rhombohedral NaTbSe2 [R-3m] was studied in r2SCAN+rVV10, where its rms atomic displacement of sodium per Cartesian direction at 298 K equals 0.135 Å, its rms atomic displacement of terbium per Cartesian direction at 298 K equals 0.091 Å and its rms atomic displacement of selenium per Cartesian direction at 298 K equals 0.093 Å.
Ba3OSe2 [C2/c] was studied in r2SCAN+rVV10, where its rms atomic displacement of barium per Cartesian direction at 298 K equals 0.132 Å, its rms atomic displacement of oxygen per Cartesian direction at 298 K equals 0.116 Å and its rms atomic displacement of selenium per Cartesian direction at 298 K equals 0.128 Å.
rhombohedral Sr4BiO6 [R-3c] was studied in r2SCAN, where its rms atomic displacement of strontium per Cartesian direction at 298 K equals 0.093 Å, its rms atomic displacement of bismuth per Cartesian direction at 298 K equals 0.071 Å and its rms atomic displacement of oxygen per Cartesian direction at 298 K equals 0.115 Å.
rhombohedral Sr4TeS3 [R-3m] was studied in r2SCAN+rVV10, where its rms atomic displacement of strontium per Cartesian direction at 298 K equals 0.093 Å, its rms atomic displacement of tellurium per Cartesian direction at 298 K equals 0.094 Å and its rms atomic displacement of sulfur per Cartesian direction at 298 K equals 0.094 Å.
hexagonal La2O2S [P63/mmc] was studied in r2SCAN, where its rms atomic displacement of lanthanum per Cartesian direction at 298 K equals 0.070 Å, its rms atomic displacement of oxygen per Cartesian direction at 298 K equals 0.086 Å and its rms atomic displacement of sulfur per Cartesian direction at 298 K equals 0.085 Å.
monoclinic MnTa2Se4 [C2/m] was studied in r2SCAN, where its rms atomic displacement of manganese per Cartesian direction at 298 K equals 0.110 Å, its rms atomic displacement of tantalum per Cartesian direction at 298 K equals 0.069 Å and its rms atomic displacement of selenium per Cartesian direction at 298 K equals 0.076 Å.
ScOCl [Pmmn] was studied in r2SCAN+rVV10, where its rms atomic displacement of scandium per Cartesian direction at 298 K equals 0.083 Å, its rms atomic displacement of oxygen per Cartesian direction at 298 K equals 0.087 Å and its rms atomic displacement of chlorine per Cartesian direction at 298 K equals 0.139 Å.
Within r2SCAN, monoclinic BeP2 [P21/c] is found to have an rms atomic displacement of beryllium per Cartesian direction at 298 K of 0.083 Å and an rms atomic displacement of phosphorus per Cartesian direction at 298 K of 0.071 Å.
tetragonal NaLaTiO4 [P4/nmm] was studied in r2SCAN, where its rms atomic displacement of sodium per Cartesian direction at 298 K equals 0.149 Å, its rms atomic displacement of lanthanum per Cartesian direction at 298 K equals 0.073 Å, its rms atomic displacement of titanium per Cartesian direction at 298 K equals 0.067 Å and its rms atomic displacement of oxygen per Cartesian direction at 298 K equals 0.103 Å.
cubic Mg6FeO8 [Fm-3m] was studied in r2SCAN+U, where its rms atomic displacement of magnesium per Cartesian direction at 298 K equals 0.066 Å, its rms atomic displacement of iron per Cartesian direction at 298 K equals 0.049 Å and its rms atomic displacement of oxygen per Cartesian direction at 298 K equals 0.064 Å.
Within r2SCAN+rVV10, tetragonal In2SnS [I-42d] is found to have an rms atomic displacement of indium per Cartesian direction at 298 K of 0.136 Å, an rms atomic displacement of tin per Cartesian direction at 298 K of 0.133 Å and an rms atomic displacement of sulfur per Cartesian direction at 298 K of 0.118 Å.
cubic BaCu13 [Fm-3c] was studied in r2SCAN, where its rms atomic displacement of barium per Cartesian direction at 298 K equals 0.085 Å and its rms atomic displacement of copper per Cartesian direction at 298 K equals 0.086 Å.
Within r2SCAN, rhombohedral Fe3AlC [R-3m] is found to have an rms atomic displacement of iron per Cartesian direction at 298 K of 0.070 Å, an rms atomic displacement of aluminum per Cartesian direction at 298 K of 0.080 Å and an rms atomic displacement of carbon per Cartesian direction at 298 K of 0.062 Å.
BaMn2P2 [I4/mmm] was studied in r2SCAN, where its rms atomic displacement of barium per Cartesian direction at 298 K equals 0.109 Å, its rms atomic displacement of manganese per Cartesian direction at 298 K equals 0.088 Å and its rms atomic displacement of phosphorus per Cartesian direction at 298 K equals 0.089 Å.